First-principles data

DFT-LDA predicts that Sn2GeSi (R3m) has a D(E) averaged from about 0.2 eV below to about 0.2 eV above E_F of 0.190 states/eV per atom and a Fermi velocity averaged over the Fermi surface of 4.749 10⁵ m/s.